crystal  symmetry  case  functional  remark  result
monoclinic Pd4NiSe  C2/m  -  r2SCAN  -  average volume per atom 14.7 Å^3/atom
monoclinic Mn5MgCl12  C2/m  -  r2SCAN+U+rVV10  -  μ_0M_s 0.14 T
rhombohedral CuPt2La  R-3m  -  r2SCAN  -  electron occupation of the 3d subshell per copper atom 9.7; Cu 3d-band center vs. EF (occupied states) -2.86 eV
orthorhombic GaLaBaO4  P2_12_12_1  -  r2SCAN  -  Ba phonon band center 99 1/cm; La phonon band center 137 1/cm; Ga phonon band center 256 1/cm; O phonon band center 366 1/cm
rhombohedral ordered In0.375Ga0.375Al0.25N  R3m  -  PBEsol  -  heat of formation -0.49 eV per atom
tetragonal SnPd7As2Te2  I4/mmm  -  r2SCAN  -  ε1 at 633 nm -13; imaginary permittivity ε″ at 633 nm 23
cubic In12Mn  Im-3  at 2 gigapascals  LDA (VWN)  -  electronic DOS in a window of about ±0.4 eV centered on the Fermi energy 0.525 states/eV per atom; spin polarization around the Fermi energy -19.38 %; highest spin moment of any atom 3.536 Bohr magnetons
orthorhombic CdAgSr2  Amm2  -  TPSS  doubtful: it includes the strain energy of another functional's geometry  heat of formation -0.25 eV per atom
triclinic InHg2TlBr4  P1  -  r2SCAN+rVV10  -  energy above the convex hull 96 meV atom⁻¹; E_coh 2.21 eV per atom; ρ 6.46 g/cm³; ΔHf (incl. SOC) -0.614 eV per atom
Hf3Zr2Ti2N7  C2/m  -  HSE06  doubtful: it includes the strain energy of another functional's geometry  heat of formation -1.77 eV per atom
hexagonal AlCuZr  P-6m2  -  r2SCAN  -  electronic DOS in a window of about ±0.4 eV centered on the Fermi energy 0.541 states/eV per atom
orthorhombic Pt3Pd3Zr2  Pmmm  -  r2SCAN  -  bare intraband plasma frequency ħω_p 2.08 eV; smallest eigenvalue of the unscreened plasma frequency tensor 1.86 eV; lowest-energy plasmon 12.46 eV; αs (opaque sample) 43 %; visible light transmittance of a 10 nm film 8 %; width of the energy range where the principal components of Re ε differ in sign 0.00 eV
monoclinic InRb5I6  C2/m  -  r2SCAN+rVV10 shifted to the HSE06 gap  -  long-wavelength refractive index 1.82; clamped-ion dielectric permittivity ε(∞) 3.31; index of refraction n for 589 nm light 1.88; zero-frequency electronic birefringence Δn(0) 0.001; Δn at 589 nm 0.001; Abbe number (νd) 18
monoclinic VAsO4  P2_1/c  -  r2SCAN  -  specific isochoric heat capacity cv at T = 298 K 0.564 J g⁻¹ K⁻¹
rhombohedral ordered AlP0.4As0.6  R3m  -  PBEsol  -  zero-frequency electronic refractive index (directional average) 3.000; signed birefringence (nε − nω) 0.000
trigonal Np2HgBr6  P-31m  -  r2SCAN+rVV10  -  total magnetic moment per atom 0.00 Bohr magnetons per atom